Within PBEsol+DMFT at 600 K with a fixed double counting, CoRh₃Sr₆ (P6₃/mcm) (double counting: fixed, bands: pbesol, kelvin: 600) is found to have a magnetic ions' share of the states at the poorer edge of the gap by DMFT, taken as 0 if there is no gap or a wide band sets it of 0.00 %.

Within PBEsol+DMFT at 600 K with a fixed double counting, Lu2Co15Ru2 (R-3m) (double counting: fixed, kelvin: 600) is found to have a magnetic ions' share of the states at the poorer edge of the gap by DMFT, taken as 0 if there is no gap or a wide band sets it of 0.00 %.

Within PBEsol+DMFT at 600 K with J = 0.2 eV and a fixed double counting, CrS₆Ti₃ (R3̄) (j: 0.2, double counting: fixed, bands: pbesol, kelvin: 600) is found to have a magnetic ions' share of the states at the poorer edge of the gap by DMFT, taken as 0 if there is no gap or a wide band sets it of 0.00 %.

Fe₃MoY₂ (P6₃/mmc) (double counting: fixed, bands: r2scan, kelvin: 600) was studied in r²SCAN+DMFT at 600 K with a fixed double counting, where its magnetic ions' share of the states at the poorer edge of the gap by DMFT, taken as 0 if there is no gap or a wide band sets it equals 0.00 %.

Within PBEsol+DMFT at 600 K with a fixed double counting, Fe₃Ge₃Sc₂Zr (Pnma) (double counting: fixed, bands: pbesol, kelvin: 600) is found to have a magnetic ions' share of the states at the poorer edge of the gap by DMFT, taken as 0 if there is no gap or a wide band sets it of 0.00 %.

Within PBEsol+DMFT at 600 K with a fixed double counting, GaMn₄NbV₂ (I4/mmm) (double counting: fixed, kelvin: 600) is found to have a magnetic ions' share of the states at the poorer edge of the gap by DMFT, taken as 0 if there is no gap or a wide band sets it of 0.00 %.

Ba₃O₆Ti₂ (I4/mmm) was studied in PBEsol+DMFT at 600 K, where its magnetic ions' share of the states at the poorer edge of the gap by DMFT, taken as 0 if there is no gap or a wide band sets it equals 0.00 %.

Within PBEsol+DMFT at 600 K with a fixed double counting, Fe₄Nb₄Si₄Ta (I4/m) (double counting: fixed, bands: pbesol, kelvin: 600) is found to have a magnetic ions' share of the states at the poorer edge of the gap by DMFT, taken as 0 if there is no gap or a wide band sets it of 0.00 %.

Within PBEsol+DMFT at 600 K with a fixed double counting, Mn₄ScTa (F4̄3m) (double counting: fixed, bands: pbesol, kelvin: 600) is found to have a magnetic ions' share of the states at the poorer edge of the gap by DMFT, taken as 0 if there is no gap or a wide band sets it of 0.00 %.

Within PBEsol+DMFT at 600 K with a fixed double counting, Au₄Ti (I4/m) (double counting: fixed, bands: pbesol, kelvin: 600) is found to have a magnetic ions' share of the states at the poorer edge of the gap by DMFT, taken as 0 if there is no gap or a wide band sets it of 0.00 %.

AlFe₃Mn (P2₁/c) was studied in r²SCAN+DMFT at 600 K with a fixed double counting, where its magnetic ions' share of the states at the poorer edge of the gap by DMFT, taken as 0 if there is no gap or a wide band sets it equals 0.00 % and its mean lasting moment of the Mn atoms by DMFT equals 2.51 μB.

AlCoMn₂ (F4̄3m) was studied in r²SCAN+DMFT at 600 K with a fixed double counting, where its magnetic ions' share of the states at the poorer edge of the gap by DMFT, taken as 0 if there is no gap or a wide band sets it equals 0.00 %.

Within PBEsol+DMFT at 600 K with a fixed double counting, Co₃In₄Mg₃ (Im3̄m) (double counting: fixed, bands: pbesol, kelvin: 600) is found to have a magnetic ions' share of the states at the poorer edge of the gap by DMFT, taken as 0 if there is no gap or a wide band sets it of 0.00 %.

Within r²SCAN+DMFT at 600 K, O₇SrV₃ (Pmmn) is found to have a magnetic ions' share of the states at the poorer edge of the gap by DMFT, taken as 0 if there is no gap or a wide band sets it of 85 %.

titanium monoselenide (Pnma) was studied in r²SCAN+DMFT at 600 K with a fixed double counting, where its magnetic ions' share of the states at the poorer edge of the gap by DMFT, taken as 0 if there is no gap or a wide band sets it equals 0.00 %.

orthorhombic O₃SrTc (double counting: following, bands: pbesol, kelvin: 600) was studied in PBEsol+DMFT at 600 K, where its magnetic ions' share of the states at the poorer edge of the gap by DMFT, taken as 0 if there is no gap or a wide band sets it equals 70 %.

YZrFe3Al (P63mc) (double counting: fixed, bands: pbesol, kelvin: 600) was studied in PBEsol+DMFT at 600 K with a fixed double counting, where its magnetic ions' share of the states at the poorer edge of the gap by DMFT, taken as 0 if there is no gap or a wide band sets it equals 0.00 %.

YCo4Al (Cmmm) (double counting: fixed, bands: r2scan, kelvin: 600) was studied in r²SCAN+DMFT at 600 K with a fixed double counting, where its magnetic ions' share of the states at the poorer edge of the gap by DMFT, taken as 0 if there is no gap or a wide band sets it equals 0.00 %.

Within r²SCAN+DMFT at 600 K with a fixed double counting, Li₈LuScTe₁₃Ti₄ (P3m1) (double counting: fixed, bands: r2scan, kelvin: 600) is found to have a magnetic ions' share of the states at the poorer edge of the gap by DMFT, taken as 0 if there is no gap or a wide band sets it of 0.00 %.

Within PBEsol+DMFT at 600 K with a fixed double counting, CrGeNb (P6̄2m) is found to have a magnetic ions' share of the states at the poorer edge of the gap by DMFT, taken as 0 if there is no gap or a wide band sets it of 0.00 % and a mean lasting moment of the Cr atoms by DMFT of 1.62 μB.

AlFe₂Mn (I4/mmm) was studied in r²SCAN+DMFT at 600 K with a fixed double counting, where its magnetic ions' share of the states at the poorer edge of the gap by DMFT, taken as 0 if there is no gap or a wide band sets it equals 0.00 %.

PdSiZr (Pnma) was studied in PBEsol+DMFT at 600 K with a fixed double counting, where its magnetic ions' share of the states at the poorer edge of the gap by DMFT, taken as 0 if there is no gap or a wide band sets it equals 0.00 %.

barium monoferrite (Cmc2₁) (double counting: following, kelvin: 600) was studied in r²SCAN+DMFT at 600 K, where its magnetic ions' share of the states at the poorer edge of the gap by DMFT, taken as 0 if there is no gap or a wide band sets it equals 44 %.

Co₃Ga₄Mn (I4/mmm) (double counting: fixed, bands: pbesol, kelvin: 600) was studied in PBEsol+DMFT at 600 K with a fixed double counting, where its magnetic ions' share of the states at the poorer edge of the gap by DMFT, taken as 0 if there is no gap or a wide band sets it equals 0.00 %.